Calculated properties

Formula  Symmetry  Case  Theory  Remark  Result
Y2GeO5  Pnma  electrons  HSE06 with spin–orbit coupling  -  Seebeck coefficient at 600 K and a carrier concentration of 1e+18 cm⁻³ -485 uV/K; Seebeck coefficient at 600 K and a carrier concentration of 1e+19 cm⁻³ -290 uV/K; Seebeck coefficient at 600 K and a carrier concentration of 1e+20 cm⁻³ -119 uV/K
triclinic C4H18Cl6Hg3N2O2S2  P-1, #2  hole carriers  r2SCAN with spin–orbit coupling  The holes are so heavy that they may hop rather than move in bands, which the calculation assumes  Seebeck coefficient at 600 K and a carrier concentration of 1e+18 cm⁻³ 755 uV/K; Seebeck coefficient at 600 K and a carrier concentration of 1e+19 cm⁻³ 557 uV/K; Seebeck coefficient at 600 K and a carrier concentration of 1e+20 cm⁻³ 358 uV/K; Seebeck coefficient at 600 K and a carrier concentration of 1e+21 cm⁻³ 158 uV/K
tetragonal Pb2OF2  P42/nmc, #137  hole carriers  r2SCAN with spin–orbit coupling  -  Seebeck coefficient at 600 K and a carrier concentration of 1e+18 cm⁻³ 813 uV/K; Seebeck coefficient at 600 K and a carrier concentration of 1e+19 cm⁻³ 615 uV/K; Seebeck coefficient at 600 K and a carrier concentration of 1e+20 cm⁻³ 417 uV/K; Seebeck coefficient at 600 K and a carrier concentration of 1e+21 cm⁻³ 221 uV/K
rhombohedral WTeO6  R-3, #148  hole carriers  HSE06 with spin–orbit coupling  -  Seebeck coefficient at 600 K and a carrier concentration of 1e+18 cm⁻³ 805 uV/K; Seebeck coefficient at 600 K and a carrier concentration of 1e+19 cm⁻³ 607 uV/K; Seebeck coefficient at 600 K and a carrier concentration of 1e+20 cm⁻³ 409 uV/K; Seebeck coefficient at 600 K and a carrier concentration of 1e+21 cm⁻³ 213 uV/K
monoclinic V3AlO9  C2/c, #15  n-type carriers  r2SCAN with spin–orbit coupling  The electrons are so heavy that they may hop rather than move in bands, which the calculation assumes  Seebeck coefficient at 600 K and a carrier concentration of 1e+18 cm⁻³ -756 uV/K; Seebeck coefficient at 600 K and a carrier concentration of 1e+19 cm⁻³ -557 uV/K; Seebeck coefficient at 600 K and a carrier concentration of 1e+20 cm⁻³ -359 uV/K; Seebeck coefficient at 600 K and a carrier concentration of 1e+21 cm⁻³ -164 uV/K
GeO  Pca21  electrons  HSE06 with spin–orbit coupling  -  Seebeck coefficient at 600 K and a carrier concentration of 1e+18 cm⁻³ -715 uV/K; Seebeck coefficient at 600 K and a carrier concentration of 1e+19 cm⁻³ -517 uV/K; Seebeck coefficient at 600 K and a carrier concentration of 1e+20 cm⁻³ -323 uV/K; Seebeck coefficient at 600 K and a carrier concentration of 1e+21 cm⁻³ -152 uV/K
monoclinic In2Ag2SiSe6  Cc, #9  n-type carriers  r2SCAN with spin–orbit coupling  -  Seebeck coefficient at 600 K and a carrier concentration of 1e+18 cm⁻³ -357 uV/K; Seebeck coefficient at 600 K and a carrier concentration of 1e+19 cm⁻³ -175 uV/K; Seebeck coefficient at 600 K and a carrier concentration of 1e+20 cm⁻³ -57 uV/K
RbNdTe2  R-3m  electrons  r2SCAN with spin–orbit coupling  -  Seebeck coefficient at 600 K and a carrier concentration of 1e+18 cm⁻³ -623 uV/K; Seebeck coefficient at 600 K and a carrier concentration of 1e+19 cm⁻³ -425 uV/K; Seebeck coefficient at 600 K and a carrier concentration of 1e+20 cm⁻³ -234 uV/K; Seebeck coefficient at 600 K and a carrier concentration of 1e+21 cm⁻³ -85 uV/K
tetragonal PbIF  P4/nmm, #129  hole carriers  r2SCAN with spin–orbit coupling  -  Seebeck coefficient at 600 K and a carrier concentration of 1e+18 cm⁻³ 658 uV/K; Seebeck coefficient at 600 K and a carrier concentration of 1e+19 cm⁻³ 461 uV/K; Seebeck coefficient at 600 K and a carrier concentration of 1e+20 cm⁻³ 278 uV/K; Seebeck coefficient at 600 K and a carrier concentration of 1e+21 cm⁻³ 147 uV/K
tetragonal AlMnSi  I4mm, #107  n-type carriers  r2SCAN with spin–orbit coupling  The undoped crystal's own electrons and holes change the coefficient by 10 μV/K or more up to 10¹⁸ per cm³ at 600 K and up to 10¹⁹ at 900 K, and the second set's often at heavier doping and lower temperature too. Those values hang on the gap, and on giving electrons and holes the same relaxation time. HSE06 gives these bands a gap of 2.00 eV  Seebeck coefficient at 600 K and a carrier concentration of 1e+18 cm⁻³ -757 uV/K; Seebeck coefficient at 600 K and a carrier concentration of 1e+19 cm⁻³ -590 uV/K; Seebeck coefficient at 600 K and a carrier concentration of 1e+20 cm⁻³ -392 uV/K; Seebeck coefficient at 600 K and a carrier concentration of 1e+21 cm⁻³ -201 uV/K
tetragonal Sr3BN3  P4/mmm, #123  n-type carriers  HSE06 with spin–orbit coupling  -  Seebeck coefficient at 600 K and a carrier concentration of 1e+18 cm⁻³ -450 uV/K; Seebeck coefficient at 600 K and a carrier concentration of 1e+19 cm⁻³ -257 uV/K; Seebeck coefficient at 600 K and a carrier concentration of 1e+20 cm⁻³ -96 uV/K
monoclinic K2SiO2N2H4  P21/c, #14  hole carriers  r2SCAN with spin–orbit coupling  The holes are so heavy that they may hop rather than move in bands, which the calculation assumes  Seebeck coefficient at 600 K and a carrier concentration of 1e+18 cm⁻³ 834 uV/K; Seebeck coefficient at 600 K and a carrier concentration of 1e+19 cm⁻³ 636 uV/K; Seebeck coefficient at 600 K and a carrier concentration of 1e+20 cm⁻³ 438 uV/K; Seebeck coefficient at 600 K and a carrier concentration of 1e+21 cm⁻³ 238 uV/K
rhombohedral ordered Hf0.75Zr0.25S2  R-3m, #166  n-type carriers  r2SCAN with spin–orbit coupling  The undoped crystal's own electrons and holes change the coefficient by 10 μV/K or more up to 10¹⁸ per cm³ at 900 K, and the second set's often at heavier doping and lower temperature too. Those values hang on the gap, and on giving electrons and holes the same relaxation time. r2SCAN usually makes a gap too narrow. HSE06 gives these bands a gap of 1.69 eV  Seebeck coefficient at 600 K and a carrier concentration of 1e+18 cm⁻³ -639 uV/K; Seebeck coefficient at 600 K and a carrier concentration of 1e+19 cm⁻³ -441 uV/K; Seebeck coefficient at 600 K and a carrier concentration of 1e+20 cm⁻³ -250 uV/K; Seebeck coefficient at 600 K and a carrier concentration of 1e+21 cm⁻³ -93 uV/K
Ge-fresnoite (TiBa2Ge2O8)  P4bm, #100  n-type carriers  r2SCAN with spin–orbit coupling  -  Seebeck coefficient at 600 K and a carrier concentration of 1e+18 cm⁻³ -761 uV/K; Seebeck coefficient at 600 K and a carrier concentration of 1e+19 cm⁻³ -563 uV/K; Seebeck coefficient at 600 K and a carrier concentration of 1e+20 cm⁻³ -365 uV/K; Seebeck coefficient at 600 K and a carrier concentration of 1e+21 cm⁻³ -169 uV/K
monoclinic Mg2Sr2As3  C2/m, #12  n-type carriers  HSE06 with spin–orbit coupling  -  Seebeck coefficient at 600 K and a carrier concentration of 1e+18 cm⁻³ -573 uV/K; Seebeck coefficient at 600 K and a carrier concentration of 1e+19 cm⁻³ -375 uV/K; Seebeck coefficient at 600 K and a carrier concentration of 1e+20 cm⁻³ -180 uV/K
monoclinic ordered ZrTe0.5S1.5  C2/m, #12  hole carriers  r2SCAN with spin–orbit coupling  The undoped crystal's own electrons and holes change the coefficient by 10 μV/K or more up to 10¹⁹ per cm³ at 300 K, up to 10²⁰ at 600 K and up to 10²⁰ at 900 K, and the second set's often at heavier doping and lower temperature too. Those values hang on the gap, and on giving electrons and holes the same relaxation time. r2SCAN usually makes a gap too narrow. HSE06 gives these bands a gap of 0.39 eV  Seebeck coefficient at 600 K and a carrier concentration of 1e+18 cm⁻³ 86 uV/K; Seebeck coefficient at 600 K and a carrier concentration of 1e+19 cm⁻³ 103 uV/K; Seebeck coefficient at 600 K and a carrier concentration of 1e+20 cm⁻³ 122 uV/K
monoclinic BiN2F3  P21/m, #11  hole carriers  HSE06 with spin–orbit coupling  -  Seebeck coefficient at 600 K and a carrier concentration of 1e+18 cm⁻³ 762 uV/K; Seebeck coefficient at 600 K and a carrier concentration of 1e+19 cm⁻³ 563 uV/K; Seebeck coefficient at 600 K and a carrier concentration of 1e+20 cm⁻³ 364 uV/K; Seebeck coefficient at 600 K and a carrier concentration of 1e+21 cm⁻³ 163 uV/K
monoclinic La2N2S  C2/c, #15  hole carriers  HSE06 with spin–orbit coupling  -  Seebeck coefficient at 600 K and a carrier concentration of 1e+18 cm⁻³ 680 uV/K; Seebeck coefficient at 600 K and a carrier concentration of 1e+19 cm⁻³ 482 uV/K; Seebeck coefficient at 600 K and a carrier concentration of 1e+20 cm⁻³ 286 uV/K; Seebeck coefficient at 600 K and a carrier concentration of 1e+21 cm⁻³ 111 uV/K
Cu2TiS3  C2/m  electrons  r2SCAN with spin–orbit coupling  The undoped crystal's own electrons and holes change the coefficient by 10 μV/K or more up to 10¹⁹ per cm³ at 600 K and up to 10²⁰ at 900 K, and the second set's often at heavier doping and lower temperature too. Those values, of which some even have their sign reversed, hang on the gap, and on giving electrons and holes the same relaxation time. r2SCAN usually makes a gap too narrow  Seebeck coefficient at 600 K and a carrier concentration of 1e+19 cm⁻³ -272 uV/K; Seebeck coefficient at 600 K and a carrier concentration of 1e+20 cm⁻³ -262 uV/K; Seebeck coefficient at 600 K and a carrier concentration of 1e+21 cm⁻³ -69 uV/K
NaLiSi2O5·2H2O  C2/c  electrons  r2SCAN with spin–orbit coupling  -  Seebeck coefficient at 600 K and a carrier concentration of 1e+18 cm⁻³ -499 uV/K; Seebeck coefficient at 600 K and a carrier concentration of 1e+19 cm⁻³ -303 uV/K; Seebeck coefficient at 600 K and a carrier concentration of 1e+20 cm⁻³ -128 uV/K
tetragonal In2CuPS2  I-4m2, #119  hole carriers  HSE06 with spin–orbit coupling  -  Seebeck coefficient at 600 K and a carrier concentration of 1e+18 cm⁻³ 659 uV/K; Seebeck coefficient at 600 K and a carrier concentration of 1e+19 cm⁻³ 462 uV/K; Seebeck coefficient at 600 K and a carrier concentration of 1e+20 cm⁻³ 274 uV/K; Seebeck coefficient at 600 K and a carrier concentration of 1e+21 cm⁻³ 116 uV/K
zinc-blende InSb  F-43m  electrons  HSE06 with spin–orbit coupling  -  Seebeck coefficient at 600 K and a carrier concentration of 1e+18 cm⁻³ -111 uV/K; Seebeck coefficient at 600 K and a carrier concentration of 1e+19 cm⁻³ -65 uV/K
tetragonal ordered MgTe0.25Se0.5S0.25  P-4m2, #115  n-type carriers  HSE06 with spin–orbit coupling  -  Seebeck coefficient at 600 K and a carrier concentration of 1e+18 cm⁻³ -393 uV/K; Seebeck coefficient at 600 K and a carrier concentration of 1e+19 cm⁻³ -204 uV/K; Seebeck coefficient at 600 K and a carrier concentration of 1e+20 cm⁻³ -68 uV/K
NaBaSbS3  P21/c  electrons  r2SCAN with spin–orbit coupling  -  Seebeck coefficient at 600 K and a carrier concentration of 1e+18 cm⁻³ -631 uV/K; Seebeck coefficient at 600 K and a carrier concentration of 1e+19 cm⁻³ -433 uV/K; Seebeck coefficient at 600 K and a carrier concentration of 1e+20 cm⁻³ -238 uV/K; Seebeck coefficient at 600 K and a carrier concentration of 1e+21 cm⁻³ -73 uV/K